{"compound": "ordered BaTe₀.₇₅S₀.₂₅", "space_group": "Pm3̄m, cubic", "method": "DFT (r2SCAN)", "unit cell volume [Å³]": 332.8, "number of atoms in the cell": 8}